Simulation summary

PBEsol run on Sr4Mg4SnGe3 [Pm] finished: unit cell volume = 313.1 Å³, number of atoms in the cell = 12
PBEsol run on MnCr2B4 [Immm] finished: unit cell volume = 108.7 Å³, number of atoms in the cell = 14
r2SCAN run on Zn4SSeTe2 [Pmm2] finished: volume of the conventional unit cell = 165.0 Å³, number of formula units Z = 1, volume per atom = 20.62 Å³
r2SCAN run on SrInPaO5 [C2/c] finished: unit-cell volume (32 atoms) = 542.4 Å³